FeCo2Pd2Pt in Amm2, j: 0.7, double counting: fixed, bands: pbesol, kelvin: 600 by PBEsol+DMFT at 600 K with J = 0.7 eV and a fixed double counting -> magnetic-ion share of the DMFT DOS at the gap edge where that share is smaller (0 if gapless or if a wide band sets the gap) 0.00 %
ScNiRuZn in F-43m by r²SCAN -> shortest Ni–Zn distance 2.64 Å, shortest Sc–Ni distance 2.64 Å, shortest Sc–Ru distance 2.64 Å
Ta4Pt5Pd in P4/mmm by PET-MAD-S 1.6 (machine-learned potential) -> mean atomic volume 16 Å3/atom
Ga3B2P3Sb2 in R3m by HSE (remark: doubtful: it includes the strain energy of another functional's geometry) -> formation energy 0.0 eV atom⁻¹